DFT results

r2SCAN+U predicts that Fe3(P2O7)2 (P1) has a theoretical band gap E$_{g}$ of 0.92 eV.
HSE06 hybrid DFT predicts that monoclinic Zn$_{2}$Ge$_{2}$AsP$_{3}$ (C2) has a theoretical band gap E$_{g}$ of 1.80 eV.
evGW0 gives ZnAlON (Pmc21) a theoretical band gap E$_{g}$ of 4.36 eV.
HSE06 hybrid DFT predicts that orthorhombic Ho$_{2}$EuS$_{4}$ (Pnma) (remark: 4f levels left out) has a theoretical band gap E$_{g}$ of 1.65 eV.